Calculated properties

When Ag2MgInF7 weberite is calculated with r2SCAN, the elastic constant (C44) is 24.0 GPa, the elastic constant (C55) is 24.7 GPa and the elastic constant (C66) is 25.2 GPa.
We ran r2SCAN+rVV10 on monoclinic platinum iodide PtI3 (C2/c, No. 15) and found that its elastic constant (C46) is -2.6 GPa.
We ran r2SCAN+rVV10 on Cd4Te3S (Pmm2) and found that its elastic constant (C11) is 70.3 GPa, its elastic constant (C12) is 28.3 GPa, its elastic constant (C13) is 40.7 GPa, its elastic constant (C22) is 71.9 GPa, its elastic constant (C23) is 40.9 GPa and its elastic constant (C33) is 55.6 GPa.
When orthorhombic intermetallic SrLaPt10 (Pmmm, No. 47) is calculated with r2SCAN, the elastic constant (C11) is 364 GPa, the elastic constant (C12) is 132 GPa, the elastic constant (C13) is 132 GPa, the elastic constant (C22) is 262 GPa, the elastic constant (C23) is 130 GPa and the elastic constant (C33) is 265 GPa.
We ran r2SCAN on orthorhombic intermetallic Mg3RhGa (Cmcm, No. 63) and found that its elastic constant (C44) is 30.2 GPa, its elastic constant (C55) is 52.4 GPa and its elastic constant (C66) is 44.1 GPa.
We ran r2SCAN on orthorhombic Ta3GeC (Cmcm, No. 63) and found that its elastic constant (C11) is 373 GPa, its elastic constant (C12) is 182 GPa, its elastic constant (C13) is 178 GPa, its elastic constant (C22) is 317 GPa, its elastic constant (C23) is 173 GPa and its elastic constant (C33) is 457 GPa.
We ran r2SCAN on δ′-SrSiO3 (P21/c) and found that its elastic constant (C11) is 166 GPa, its elastic constant (C12) is 63.1 GPa, its elastic constant (C13) is 47.4 GPa, its elastic constant (C22) is 136 GPa, its elastic constant (C23) is 50.6 GPa and its elastic constant (C33) is 158 GPa.
When monoclinic calcium silver oxide CaAgO2 (C2/m, No. 12) is calculated with r2SCAN, the elastic constant (C44) is 39.9 GPa, the elastic constant (C55) is 51.9 GPa, the elastic constant (C66) is 47.0 GPa, the elastic constant (C15) is -0.1 GPa, the elastic constant (C25) is 10.1 GPa and the elastic constant (C35) is 1.9 GPa.
We ran r2SCAN on YCo2GeSi (I4mm) and found that its elastic constant (C11) is 265 GPa, its elastic constant (C12) is 92.3 GPa, its elastic constant (C13) is 98.7 GPa, its elastic constant (C33) is 227 GPa, its elastic constant (C44) is 110 GPa and its elastic constant (C66) is 116 GPa.
We ran r2SCAN on monoclinic potassium lanthanum niobium oxide KLa2NbO6 (C2/m, No. 12) and found that its elastic constant (C46) is -3.4 GPa.
We ran r2SCAN on monoclinic Ag2TeO5 (Cc, No. 9) and found that its elastic constant (C44) is 22.7 GPa, its elastic constant (C55) is 68.1 GPa, its elastic constant (C66) is 31.7 GPa, its elastic constant (C15) is 25.0 GPa, its elastic constant (C25) is 22.0 GPa and its elastic constant (C35) is -19.2 GPa.
When orthorhombic yttrium scandium arsenide YSc4As5 (Immm, No. 71) is calculated with r2SCAN, the elastic constant (C44) is 46.8 GPa, the elastic constant (C55) is 82.7 GPa and the elastic constant (C66) is 47.5 GPa.